PbHfI6 (#12) / r2SCAN+rVV10 / energy above hull: 41 meV/atom / cohesive energy: 3.19 eV/atom / density: 5.77 g/cm³ / formation energy with spin-orbit coupling: -0.832 eV/atom
RbPbNbS4 (#11) / r2SCAN+rVV10 / energy above hull: 24 meV/atom / cohesive energy: 4.38 eV/atom / density: 4.18 g/cm³ / formation energy with spin-orbit coupling: -1.058 eV/atom